Simulation summary

## Cd6SeTe5 in Cmmm
r2SCAN results
unit cell volume: 657.5 Å³
number of atoms in the cell: 24

## TiV3C4 in Pm-3m
r2SCAN results
cell volume: 73.68 Å³
number of formula units Z: 1

## ZnHg3Se4 in Cm
Stillinger-Weber (force field) results
volume of the conventional unit cell: 427.4 Å³
number of formula units Z: 2

## TaMo3W2Al2 in I4mm
PBEsol results
unit cell volume (16 atoms): 249.4 Å³

## Ba2ZnP2 in Ibam
rev-vdW-DF2 results
volume of the unit cell (20 atoms): 563.0 Å³

## TaMoS2Se2 in R3m
rev-vdW-DF2 results
volume of the conventional unit cell (hexagonal axes, Z = 3): 354.0 Å³

## MnFe4Pt3Ni4 in Pmmm
HSE06 results
remark: doubtful: it relaxed to a cell whose proportions differ from the given one's by over 8%
unit cell volume (12 atoms): 159.6 Å³

## Mo2RhNi in I4/mmm
PBEsol results
cell volume V: 108.3 Å³
number of formula units Z: 2

## Ag2CdGeTe4 in I-4
r2SCAN results
unit-cell volume (16 atoms): 516.0 Å³
volume per atom: 32.25 Å³

## CdAlSbTe in Pmn21
rev-vdW-DF2 results
volume of the conventional unit cell: 257.0 Å³
number of formula units Z: 2
volume per atom: 32.13 Å³

## TlPuV2O8 in C2/m
r2SCAN results
unit-cell volume: 432.5 Å³
number of atoms in the cell: 24
volume per atom: 18.02 Å³

## RbK2H2F in I4/mmm
TM results
cell volume: 261.6 Å³
number of formula units Z: 2

## Co2P in Fm-3m
PBE results
unit cell volume: 136.9 Å³
number of atoms in the cell: 12
volume per atom: 11.41 Å³

## 2H-SiC in P63mc
r2SCAN+rVV10 results
unit cell volume (Z = 2): 41.24 Å³

## In2O3 in Fdd2
PBE+D3(BJ) results
unit cell volume: 499.6 Å³
number of atoms in the cell: 40

## CaTlScN2 in R3m
PBEsol results
unit cell volume (hexagonal axes, 15 atoms): 233.9 Å³